Within r²SCAN, rhombohedral YAlF6 [R-3, no. 148] is found to have a volume of the conventional unit cell (hexagonal axes) of 351.4 Å³ and a number of atoms in the cell of 24.
triclinic CaMg3Cd4Ge8N16 [P1, no. 1] was studied in HSE06+D3, where its volume of the unit cell equals 394.6 Å³ and its number of formula units Z equals 1.